DFT results

We ran r2SCAN+U+rVV10 on spinel CoCr2O4 (space group Fd-3m) and found that its unit cell volume (56 atoms) is 577.9 Å³ and its volume per atom is 10.32 Å³.
When Ti₃Ga₄ (space group P4/mbm) is calculated with DFT-r2SCAN, the unit cell volume (Z = 2) is 233.8 Å³ and the volume per atom is 16.70 Å³.
We ran r2SCAN+rVV10 on TiVC (space group I-4m2) and found that its unit cell volume is 145.6 Å³, its number of formula units Z is 4 and its volume per atom is 12.14 Å³.
We ran DFT-r2SCAN on Sc₂Zr₃Al₃ (space group Pm) and found that its unit cell volume (8 atoms) is 164.0 Å³ and its volume per atom is 20.50 Å³.
We ran DFT-r2SCAN on Nb₃Mn₂FeC (space group Fd-3m) and found that its unit cell volume is 1542 Å³ and its number of atoms in the cell is 112.
We ran DFT-r2SCAN on Ce₃CoSn (space group Pm-3m) (remark: doubtful) and found that its unit cell volume is 135.9 Å³ and its number of atoms in the cell is 5.
We ran DFT-HSE06 on Ag2Te (space group Cmcm) (remark: doubtful: it relaxed to a cell whose proportions differ from the given one's by over 8%) and found that its unit cell volume (Z = 4) is 340.4 Å³.
When Pb₂CdBeTe₄ (space group P3m1) is calculated with PET-OMat-S (machine-learned potential), the unit cell volume is 297.5 Å³, the number of formula units Z is 1 and the volume per atom is 37.19 Å³.